With r2SCAN+U, we obtain for Bi2FePd3O8 in P-1 a vibrational entropy (50 K) of 29 J/(mol K), a vibrational entropy (100 K) of 90 J/(mol K), a vibrational entropy (200 K) of 209 J/(mol K), a vibrational entropy (298 K) of 311 J/(mol K), a vibrational entropy (600 K) of 525 J/(mol K) and a vibrational entropy (1000 K) of 696 J/(mol K). Calculations on Ba<sub>3</sub>SiS<sub>5</sub> in Pnma with r2SCAN+rVV10 yield a vibrational entropy (50 K) of 41.4 J/(mol K), a vibrational entropy (100 K) of 115.2 J/(mol K), a vibrational entropy (200 K) of 228.6 J/(mol K), a vibrational entropy (298 K) of 306.9 J/(mol K), a vibrational entropy (600 K) of 455.4 J/(mol K) and a vibrational entropy (1000 K) of 567.9 J/(mol K). With r²SCAN, we obtain for CuAsTe in Pnma a vibrational entropy (50 K) of 17.1 J/(mol K), a vibrational entropy (100 K) of 45.6 J/(mol K), a vibrational entropy (200 K) of 88.5 J/(mol K), a vibrational entropy (298 K) of 116.7 J/(mol K), a vibrational entropy (600 K) of 167.7 J/(mol K) and a vibrational entropy (1000 K) of 205.8 J/(mol K). Calculations on Mo<sub>2</sub>MgO<sub>5</sub> in Cmcm with r2SCAN+U yield a vibrational entropy (50 K) of 6.4 J/(mol K), a vibrational entropy (100 K) of 29.6 J/(mol K), a vibrational entropy (200 K) of 88.8 J/(mol K), a vibrational entropy (298 K) of 142.4 J/(mol K), a vibrational entropy (600 K) of 260.8 J/(mol K) and a vibrational entropy (1000 K) of 357.6 J/(mol K). With r2SCAN+rVV10, we obtain for MgAs<sub>2</sub>Se<sub>4</sub> in R-3m a vibrational entropy (50 K) of 36.4 J/(mol K), a vibrational entropy (100 K) of 103.6 J/(mol K), a vibrational entropy (200 K) of 204.4 J/(mol K), a vibrational entropy (298 K) of 269.5 J/(mol K), a vibrational entropy (600 K) of 388.5 J/(mol K) and a vibrational entropy (1000 K) of 477.4 J/(mol K). With r²SCAN, we obtain for K<sub>2</sub>MgC<sub>2</sub>O<sub>6</sub> in R-3m a vibrational entropy (50 K) of 13 J/(mol K), a vibrational entropy (100 K) of 56 J/(mol K), a vibrational entropy (200 K) of 142 J/(mol K), a vibrational entropy (298 K) of 209 J/(mol K), a vibrational entropy (600 K) of 354 J/(mol K) and a vibrational entropy (1000 K) of 480 J/(mol K). Calculations on Y2ZnTiO6 in R3 with r²SCAN yield a vibrational entropy (50 K) of 12 J/(mol K), a vibrational entropy (100 K) of 47 J/(mol K), a vibrational entropy (200 K) of 129 J/(mol K), a vibrational entropy (298 K) of 200 J/(mol K), a vibrational entropy (600 K) of 352 J/(mol K) and a vibrational entropy (1000 K) of 474 J/(mol K). With r²SCAN, we obtain for Sr<sub>2</sub>SnO<sub>9</sub>P<sub>2</sub> in C2/c a vibrational entropy (50 K) of 21 J/(mol K), a vibrational entropy (100 K) of 74 J/(mol K), a vibrational entropy (200 K) of 179 J/(mol K), a vibrational entropy (298 K) of 266 J/(mol K), a vibrational entropy (600 K) of 459 J/(mol K) and a vibrational entropy (1000 K) of 624 J/(mol K).